Simulation summary

r2SCAN predicts that Ga on Al's site next to Si on Al's site in α-Al2O3 in R-3c has a (1+/1-) defect level above the top of the valence band of 6.20 eV.
HSE06 gives interstitial H in Al5C3N in P63/mmc a (1+/1-) defect level above the top of the valence band of 1.66 eV and a (1+/1-) defect level below the bottom of the conduction band of 0.65 eV.
HSE06 gives the point defect N_{O} in Ag2VO6As in No. 2 (Wyck. 2i, x/a = 0.4, y/b = 0.62, z/c = 0.31) a (1+/0) defect level above the top of the valence band of 0.49 eV, a (1+/0) defect level below the bottom of the conduction band of 2.42 eV, a (0/1-) defect level above the top of the valence band of 1.45 eV and a (0/1-) defect level below the bottom of the conduction band of 1.46 eV.
HSE06 predicts that the point defect Va_{N} in C8H14ClGaN6S2 in No. 2 (Wyck. 2i, x/a = 0.2, y/b = 0.93, z/c = 0.91) has a (1+/0) defect level above the top of the valence band of 0.61 eV and a (1+/0) defect level below the bottom of the conduction band of 1.66 eV.
HSE06 predicts that the point defect Sr_{K} in AuK2P in No. 63 has a (1+/0) defect level above the top of the valence band of 1.46 eV and a (1+/0) defect level below the bottom of the conduction band of 0.04 eV.
r2SCAN predicts that the Va_{O}–Si_{Ge} complex in alpha-quartz germania in No. 152 (remark: Si_Ge–v_O(+2) may not be converged) has a (2+/0) defect level above the top of the valence band of 2.09 eV.
HSE06 gives the point defect Mn_{Sn} in chalcopyrite zinc tin phosphide a (0/1-) defect level above the top of the valence band of 0.27 eV, a (0/1-) defect level below the bottom of the conduction band of 1.41 eV, a (1-/2-) defect level above the top of the valence band of 0.71 eV and a (1-/2-) defect level below the bottom of the conduction band of 0.97 eV.
HSE06 predicts that the point defect O_{F} in Te2O3F2 in No. 2 (Wyck. 2i, x/a = 0.18, y/b = 0.46, z/c = 0.71) has a (1+/1-) defect level above the top of the valence band of 1.51 eV and a (1+/1-) defect level below the bottom of the conduction band of 3.15 eV.
HSE06 predicts that the point defect Br_{i} in zinc dibromide in No. 142 has a (1+/0) defect level above the top of the valence band of 1.92 eV, a (1+/0) defect level below the bottom of the conduction band of 2.59 eV, a (0/1-) defect level above the top of the valence band of 2.13 eV and a (0/1-) defect level below the bottom of the conduction band of 2.39 eV.
DD-RSH-CAM predicts that interstitial H in Tl3SbS3 in R3m has a (1+/1-) defect level above the top of the valence band of 1.51 eV and a (1+/1-) defect level below the bottom of the conduction band of 0.48 eV.
DD-RSH-CAM gives Pb on Bi's site in Bi6SeO12 in R-3 a (1+/1-) defect level above the top of the valence band of 1.40 eV and a (1+/1-) defect level below the bottom of the conduction band of 2.21 eV.
r2SCAN predicts that La on Hf's site in amorphous HfO2 (mean over sites) (remark: the same calculation in HSE06 failed its lab check; a learned potential made the glass) has a (0/1-) defect level above the top of the valence band of 0.45 eV.
DD-RSH-CAM predicts that the point defect Va_{Se} in Sr6SeS5 in No. 12 (remark: further charges may be stable) has a (2+/1+) defect level above the top of the valence band of 2.14 eV, a (2+/1+) defect level below the bottom of the conduction band of 2.01 eV, a (1+/0) defect level above the top of the valence band of 3.33 eV and a (1+/0) defect level below the bottom of the conduction band of 0.82 eV.
DD-RSH-CAM predicts that Co on La's site in tetragonal LaOF in P4/nmm (remark: further charges may be stable) has a (1+/0) defect level above the top of the valence band of 1.59 eV, a (1+/0) defect level below the bottom of the conduction band of 6.47 eV, a (0/1-) defect level above the top of the valence band of 4.05 eV, a (0/1-) defect level below the bottom of the conduction band of 4.01 eV, a (1-/2-) defect level above the top of the valence band of 5.47 eV and a (1-/2-) defect level below the bottom of the conduction band of 2.59 eV.
HSE06 gives the point defect Va_{O} in BiLuO3 in No. 15 (8f site at (0.15, 0.04, 0.83)) (remark: further charges may be stable) a (2+/0) defect level above the top of the valence band of 2.98 eV, a (2+/0) defect level below the bottom of the conduction band of 1.12 eV, a (0/2-) defect level above the top of the valence band of 3.40 eV and a (0/2-) defect level below the bottom of the conduction band of 0.70 eV.
r²SCAN+rVV10 with HSE06 band edges gives the point defect Fe_{Mg} in Hg2MgS3 in No. 36 (remark: further charges may be stable) a (1+/0) defect level above the top of the valence band of 1.26 eV and a (1+/0) defect level below the bottom of the conduction band of 0.49 eV.
r²SCAN with HSE06 band edges gives the point defect H_{Ge} in zinc-blende Ge0.5Si0.5 a (0/1-) defect level above the top of the valence band of 0.53 eV and a (0/1-) defect level below the bottom of the conduction band of 0.57 eV.
r²SCAN with HSE06 band edges gives the point defect B_{Al} in wurtzite aluminum nitride a (1+/0) defect level above the top of the valence band of 0.14 eV and a (1+/0) defect level below the bottom of the conduction band of 5.46 eV.
HSE06 gives the point defect Va_{Ga} in GaLu5S9 in No. 2 a (3+/2+) defect level above the top of the valence band of 0.34 eV, a (3+/2+) defect level below the bottom of the conduction band of 2.42 eV, a (2+/1+) defect level above the top of the valence band of 0.41 eV, a (2+/1+) defect level below the bottom of the conduction band of 2.35 eV, a (1+/1-) defect level above the top of the valence band of 1.35 eV and a (1+/1-) defect level below the bottom of the conduction band of 1.41 eV.
PBE0 predicts that the H_{i}–Va_{Sc} complex in bixbyite scandia has a (0/2-) defect level above the top of the valence band of 1.88 eV and a (2-/4-) defect level above the top of the valence band of 5.55 eV.
r2SCAN predicts that Zr on W's site in amorphous WO3 (mean over sites) (remark: the same calculation in HSE06 failed its lab check; a learned potential made the glass) has a (0/1-) defect level above the top of the valence band of 1.46 eV, a (1-/2-) defect level above the top of the valence band of 0.91 eV, a (2-/3-) defect level above the top of the valence band of 2.73 eV and a (0/2-) defect level above the top of the valence band of 1.18 eV.
r²SCAN+rVV10 with HSE06 band edges gives Te vacancy in Mg2HgTe3 in Cc (site 4a at 0.37 0.09 0.12) (remark: further charges may be stable) a (2+/0) defect level above the top of the valence band of 0.82 eV and a (2+/0) defect level below the bottom of the conduction band of 1.25 eV.
r²SCAN+rVV10 with HSE06 band edges gives the point defect Va_{Th} in thorium nitride bromide in No. 129 a (2+/1+) defect level above the top of the valence band of 1.41 eV, a (2+/1+) defect level below the bottom of the conduction band of 2.22 eV, a (1+/4-) defect level above the top of the valence band of 1.71 eV and a (1+/4-) defect level below the bottom of the conduction band of 1.91 eV.
r²SCAN with HSE06 band edges gives the point defect Ce_{C} in carbon in No. 227 a (2+/1+) defect level above the top of the valence band of 0.80 eV, a (2+/1+) defect level below the bottom of the conduction band of 4.51 eV, a (1+/0) defect level above the top of the valence band of 1.57 eV, a (1+/0) defect level below the bottom of the conduction band of 3.73 eV, a (0/1-) defect level above the top of the valence band of 4.79 eV and a (0/1-) defect level below the bottom of the conduction band of 0.51 eV.